Calculated properties

Mn2NiO12P3 (#5) by r2SCAN+U (remark: elastically unstable) → C11 232 GPa, C12 102 GPa, C13 96.6 GPa, C22 247 GPa, C23 120 GPa, C33 229 GPa
Ga2PtSr2 (#12) by r²SCAN → C46 0.8 GPa
F5MnSr (#15) by r2SCAN+U → C44 30.8 GPa, C55 43.6 GPa, C66 13.7 GPa, C15 42.6 GPa, C25 -21.9 GPa, C35 -16.9 GPa
Ba3O9Sn2Y (#164) by r²SCAN → C11 232 GPa, C12 85.4 GPa, C13 95.1 GPa, C33 222 GPa, C44 84.2 GPa, C14 -13.0 GPa
Sc3Fe2Si4 (C2/m) by r²SCAN → C44 75.2 GPa, C55 72.1 GPa, C66 98.0 GPa, C15 2.1 GPa, C25 1.6 GPa, C35 -23.9 GPa
NdTl3 (Pm-3m) by r²SCAN → C11 76.1 GPa, C12 41.8 GPa, C44 23.2 GPa
BaGa2Sr2 (#127) by r²SCAN → C11 30.5 GPa, C12 29.6 GPa, C13 10.7 GPa, C33 41.6 GPa, C44 14.8 GPa, C66 19.2 GPa
AgS3ScSn (#63) by r²SCAN → C11 89.1 GPa, C12 22.3 GPa, C13 32.7 GPa, C22 43.0 GPa, C23 36.7 GPa, C33 165 GPa
MnN6Ti5 (#12) by r²SCAN → C46 8.4 GPa
C4OTi5 (#71) by r²SCAN → C11 515 GPa, C12 118 GPa, C13 133 GPa, C22 531 GPa, C23 127 GPa, C33 495 GPa
Ca2Ir3Si (R-3m) by r²SCAN → C11 280 GPa, C12 116 GPa, C13 100 GPa, C33 254 GPa, C44 47.0 GPa, C14 3.9 GPa
C6H6N2S (#14) by r2SCAN+rVV10 → C46 1.7 GPa
Os2Tm (#194) by r²SCAN → C11 303 GPa, C12 202 GPa, C13 206 GPa, C33 283 GPa, C44 59.9 GPa
GaIn5La2 (#38) by r²SCAN → C11 108 GPa, C12 41.1 GPa, C13 43.9 GPa, C22 76.1 GPa, C23 43.8 GPa, C33 79.1 GPa
BaF22Sb2Xe5 (#69) by r²SCAN (remark: elastically unstable) → C11 21.5 GPa, C12 13.6 GPa, C13 14.3 GPa, C22 25.9 GPa, C23 11.8 GPa, C33 34.8 GPa
Au2RhY (#123) by r²SCAN → C11 207 GPa, C12 97.8 GPa, C13 116 GPa, C33 202 GPa, C44 75.7 GPa, C66 19.1 GPa
BaSrZnO3 (Cmcm) by r²SCAN (remark: elastically unstable) → C11 168 GPa, C12 50.5 GPa, C13 35.5 GPa, C22 110 GPa, C23 18.7 GPa, C33 56.3 GPa
Co3Fe8O16Zn (#115) by r2SCAN+U → C11 294 GPa, C12 106 GPa, C13 151 GPa, C33 249 GPa, C44 94.2 GPa, C66 49.4 GPa
CoPTi (#11) by r²SCAN → C11 409 GPa, C12 143 GPa, C13 129 GPa, C22 376 GPa, C23 153 GPa, C33 385 GPa
BPt2Rh4Zr2 (#139) by r²SCAN → C11 385 GPa, C12 148 GPa, C13 182 GPa, C33 357 GPa, C44 93.3 GPa, C66 81.8 GPa
Al2Ca5Sb6 (#55) by r2SCAN+rVV10 → C11 84.3 GPa, C12 21.0 GPa, C13 22.1 GPa, C22 77.9 GPa, C23 30.3 GPa, C33 94.1 GPa
F4MgZn (#30) by r²SCAN → C44 60.3 GPa, C55 40.9 GPa, C66 51.7 GPa
CuMgS4Sn (#74) by r²SCAN → C11 98.2 GPa, C12 53.8 GPa, C13 56.2 GPa, C22 123 GPa, C23 60.6 GPa, C33 104 GPa
Au2Ga5Sr (#12) by r²SCAN → C11 122 GPa, C12 64.3 GPa, C13 53.0 GPa, C22 123 GPa, C23 44.4 GPa, C33 78.7 GPa
CoH10N4O8S2 (#2) by r2SCAN+U+rVV10 → C44 11.2 GPa, C55 19.9 GPa, C66 36.5 GPa, C14 -1.8 GPa, C15 1.3 GPa, C16 -10.9 GPa
Ba2Bi2SY2 (#139) by r2SCAN+rVV10 → C11 114 GPa, C12 19.8 GPa, C13 14.2 GPa, C33 87.2 GPa, C44 11.3 GPa, C66 23.6 GPa
C8H8Cl2N4 (P-1) by r2SCAN+rVV10 → C45 -0.1 GPa, C46 0.7 GPa, C56 0.8 GPa
HfIrSc (#62) by r²SCAN → C44 40.6 GPa, C55 28.5 GPa, C66 44.3 GPa
Li2ZrTeO6 (R3) by r²SCAN → C15 13.7 GPa
Dy3Ga9Pd2 (#71) by r²SCAN → C11 175 GPa, C12 78.3 GPa, C13 58.9 GPa, C22 109 GPa, C23 85.5 GPa, C33 172 GPa
Au2CaS4Sn (#23) by r2SCAN+rVV10 (remark: elastically unstable) → C44 1.5 GPa, C55 16.6 GPa, C66 -2.7 GPa
La2PdSi (#38) by r²SCAN → C44 14.9 GPa, C55 28.4 GPa, C66 32.0 GPa